Calculated properties

Task: estimate the DFT-r2SCAN result for anti-CdI2-type Ti<sub>2</sub>O.
Answer: volume of the conventional unit cell 36.50 Å³ and number of formula units Z 1

Task: estimate the PET-OMat-S (machine-learned potential) result for tetragonal YOF.
Answer: unit cell volume (Z = 2) 81.82 Å³

Q: What does DFT-PBE give for YBiTe (P4/nmm)?
A: The conventional cell volume is 181.2 Å³ and the number of atoms in the cell is 6.

Q: What does PBE+U give for LaAgCrO4 (P4/nmm)?
A: The unit cell volume is 193.8 Å³ and the number of atoms in the cell is 14.

Task: estimate the DFT-PBE result for KLi6BiO6 (R-3m).
Answer: cell volume V (hexagonal axes) 462.8 Å³, number of atoms in the cell 42 and volume per atom 11.02 Å³

Task: estimate the DFT-PBEsol result for AlScY<sub>2</sub>O<sub>6</sub> (R3, rhombohedral).
Answer: cell volume (hexagonal axes, Z = 3) 359.1 Å³

Task: estimate the DFT-HSE06 result for MgCu<sub>2</sub>Br<sub>4</sub> (I-42m, tetragonal).
Answer: unit cell volume 384.2 Å³ and number of atoms in the cell 14

Task: estimate the revPBE+D3(BJ) result for SrMgSeTe (R3m).
Answer: conventional cell volume (hexagonal axes, 12 atoms) 329.6 Å³

Task: estimate the r2SCAN+U result for MoWMgO<sub>7</sub> (R3, rhombohedral).
Answer: volume of the conventional unit cell (hexagonal axes, Z = 3) 575.7 Å³

Task: estimate the DFT-r2SCAN result for ordered Sn<sub>0.25</sub>Si<sub>0.75</sub>O<sub>2</sub> (P2/m, monoclinic).
Answer: volume of the conventional unit cell (12 atoms) 105.5 Å³

Task: estimate the DFT-HSE06 result for Sc3RuLiAg (I4/mmm).
Answer: volume of the conventional unit cell (24 atoms) 455.6 Å³ and volume per atom 18.99 Å³

Q: What does DFT-PBEsol give for Zn<sub>3</sub>Be<sub>3</sub>Se<sub>3</sub>Te<sub>2</sub>S (P31m, trigonal)?
A: The unit cell volume (Z = 1) is 249.6 Å³.

Task: estimate the SCAN result for Sn<sub>2</sub>SrSe<sub>4</sub> (Fdd2, orthorhombic) (remark: it relaxed far from the starting structure).
Answer: cell volume 6868 Å³ and number of formula units Z 32

Q: What does MS-B86bl give for PtPd<sub>3</sub>Si<sub>8</sub> (Pm-3m, cubic)?
A: The volume of the conventional unit cell is 191.9 Å³ and the number of formula units Z is 1.

Task: estimate the r2SCAN+rVV10 result for Tl4CdTe3 (Ibam).
Answer: unit cell volume 1002 Å³ and number of atoms in the cell 32

Task: estimate the GFN1-xTB (tight binding) result for willemite-II Si<sub>3</sub>N<sub>4</sub> (I-43d, cubic).
Answer: unit-cell volume (Z = 4) 291.9 Å³

Task: estimate the MACE-MPA-0 (machine-learned potential) result for HgPb<sub>4</sub>S<sub>3</sub>Se<sub>2</sub> (I4/mmm, tetragonal).
Answer: volume of the conventional unit cell 560.1 Å³ and number of atoms in the cell 20

Q: What does DFT-r2SCAN give for ZnCo3S8 (P63/mmc)?
A: The volume of the unit cell is 390.5 Å³ and the number of atoms in the cell is 24.

Q: What does DFT-PBE give for FeKO<sub>3</sub> (Fd-3m, cubic)?
A: The unit cell volume is 1002 Å³ and the number of atoms in the cell is 80.

Task: estimate the r2SCAN+D4 result for leiteite ZnAs<sub>2</sub>O<sub>4</sub>.
Answer: conventional cell volume (28 atoms) 397.9 Å³

Q: What does DFT-HSE06 give for Al<sub>2</sub>ScIn<sub>3</sub>Sb<sub>6</sub> (Pmm2, orthorhombic)?
A: The volume of the conventional unit cell is 398.3 Å³ and the number of atoms in the cell is 12.

Q: What does DFT-r2SCAN give for KNa5H4F2 (Cmmm)?
A: The cell volume V is 353.2 Å³ and the number of formula units Z is 2.

Q: What does DFT-r2SCAN give for CuNi<sub>2</sub>Ti (Pmmn, orthorhombic)?
A: The unit-cell volume is 94.16 Å³ and the number of atoms in the cell is 8.

Q: What does DFT-PBE give for Li (Fm-3m, cubic)?
A: The unit cell volume is 81.06 Å³, the number of atoms in the cell is 4 and the volume per atom is 20.27 Å³.

Q: What does DFT-r2SCAN give for CsTi3Bi5 (P6/mmm)?
A: The conventional cell volume (Z = 1) is 284.4 Å³.

Task: estimate the BEEF-vdW result for CsCl-type RuTi.
Answer: volume of the conventional unit cell (2 atoms) 29.40 Å³

Task: estimate the DFT-PBEsol result for InFe<sub>2</sub>Ti (P4/mmm, tetragonal).
Answer: unit cell volume (4 atoms) 54.10 Å³

Task: estimate the LAK result for hexagonal VB<sub>2</sub>.
Answer: volume of the unit cell 23.72 Å³, number of atoms in the cell 3 and volume per atom 7.907 Å³

Q: What does DFT-PBE give for Ga<sub>2</sub>CdSe<sub>4</sub> (C2, monoclinic)?
A: The unit-cell volume is 380.1 Å³ and the number of atoms in the cell is 14.

Q: What does PET-OMAD-S (machine-learned potential) give for Cu8SbAs3 (Amm2)?
A: The conventional cell volume is 342.3 Å³, the number of atoms in the cell is 24 and the volume per atom is 14.26 Å³.

Q: What does DFT-PBE give for GaAlSb2 (P-4m2)?
A: The unit cell volume (4 atoms) is 120.0 Å³.

Q: What does DFT-r2SCAN give for Sc<sub>6</sub>CSe<sub>2</sub> (P2<sub>1</sub>/c, monoclinic)?
A: The unit-cell volume (Z = 2) is 353.5 Å³ and the volume per atom is 19.64 Å³.